First-principles data

r²SCAN gives rhombohedral Al₂CO [R3̄m, No. 166] a net magnetization of 0.00 Bohr magnetons per atom.
Boltzmann equation in r2SCAN+rVV10 gives monoclinic La₄N₂Se₃ [C2/c, No. 15] a lattice thermal conductivity (κxx + κyy + κzz)/3 at 300 K (r2SCAN, BTE) of 2.55 W/(m·K).
r²SCAN gives hexagonal LaPdP (lanthanum palladium phosphide) [P6₃/mmc, No. 194] a net magnetization of 0.00 Bohr magnetons per atom.
LDA predicts that o-HfO₂ [Pca2₁, No. 29] has a calculated lowest direct band-gap energy E_dir of 4.291 eV. When HfO2 (phase not stated) is measured, the smallest direct gap is 5.9 eV.